Simulation summary

formula; symmetry; case; theory; enthalpy of formation [eV per atom]
NbTaTi₂; Pmm2; SL with (m, n) = (1, 1); PBEsol; 0.05
Ni₃Ti₄; P6/mmm; -; PBEsol; -0.37
C8H22I4N2Pb; P21/c; -; r2SCAN+rVV10; -0.30
PaAgTl₂S₄; P2/m; -; r2SCAN+rVV10; -0.99
Co₂Cs₃Br₈; R3̄m; -; r2SCAN+U+rVV10; -1.25
TiSrGeO₅; C2/c; -; r²SCAN; -2.86
La₄Mg₅Ca; P2/m; -; r²SCAN; 0.03
Ni₄Rh₃PdAs₂P₂; I4mm; -; PBEsol; -0.55
Nb₃Mg₂Tb₂NaB₁₂; P6̄m2; -; r2SCAN+rVV10; -0.62
PtZr₆C₄; Cmcm; -; r²SCAN; -1.00
SrGeSe₂; Cc; -; r2SCAN+rVV10; -1.28
RuCrTa₂; Fm3̄m; -; PBEsol; -0.26